Simulation summary

Compound; Symmetry; Method; Fröhlich coupling constant α for electrons; e⁻ polaron binding energy [meV]; Polaronic electron mass [m_0]; Hole polaron coupling constant (Froehlich alpha); Polaronic binding energy of a hole [meV]; Polaron-renormalised hole mass [m_0]
Sr3In2P4; Pnnm; r²SCAN+rVV10 and r²SCAN; 0.493; 15; 0.19; 0.841; 26; 0.44
BaSeS; Cmcm; r²SCAN+rVV10 and r²SCAN; 1.98; 45; 0.85; 2.33; 53; 1.1
ScSbS3; P2_1/m; r²SCAN+rVV10 and r²SCAN; 1.18; 44; 0.99; 1.06; 39; 0.76
Cu2MgIn2S5; Cm; r²SCAN; 0.285; 10; 0.15; 0.834; 31; 1.0
Ba2Mg2Sb3; C2/m; r²SCAN+rVV10 and r²SCAN; 0.838; 16; 0.58; 0.905; 17; 0.63
monoclinic GeP; C2/m; r²SCAN+rVV10 and r²SCAN; 0.085; 3.2; 0.41; 0.115; 4.4; 0.39
Ba4Bi2O; I4mm; r²SCAN+rVV10 and r²SCAN; 0.909; 17; 0.25; 1.12; 22; 0.40
BaCaTe2; R-3m; r²SCAN+rVV10 and r²SCAN; 1.39; 31; 0.49; 1.43; 32; 0.55